Simulation summary

DFT-r2SCAN predicts that AgPbCl3 (space group Pm, #6) has a unit cell volume (5 atoms) of 162.8 Å³.
DFT-r2SCAN gives Sc2IrZn (space group P4/mmm) a unit cell volume of 69.20 Å³ and a number of formula units Z of 1.
AM05 gives ScZrRuCu (space group F-43m, #216) a unit cell volume of 264.5 Å³, a number of atoms in the cell of 16 and a volume per atom of 16.53 Å³.
DFT-r2SCAN predicts that KHg2 (space group P6/mmm, #191) has a unit cell volume of 93.12 Å³ and a number of atoms in the cell of 3.
r2SCAN+U+rVV10 predicts that BaAgMnCl6 (space group P-31c, #163) has a unit cell volume of 462.4 Å³, a number of atoms in the cell of 18 and a volume per atom of 25.69 Å³.
DFT (LDA) gives ε-Ag3Sn (space group Pmmn, #59) a unit cell volume of 140.5 Å³ and a number of atoms in the cell of 8.
MS-PBEl predicts that Fr2MgSeS (space group Ima2, #46) has a unit cell volume (20 atoms) of 777.4 Å³ and a volume per atom of 38.87 Å³.
r2SCAN+rVV10 gives RbHoSe2 (space group R-3m, #166) a unit cell volume (hexagonal axes, Z = 3) of 356.2 Å³ and a volume per atom of 29.68 Å³.